{"compound": "hexagonal diamond Si", "space_group": "P63/mmc", "method": "r²SCAN", "ΔE vs. the cubic diamond phase [meV per atom]": 12.82}
{"compound": "bcc Sn", "method": "GFN1-xTB (tight binding)", "ΔE vs. the cubic diamond phase [meV per atom]": -1118}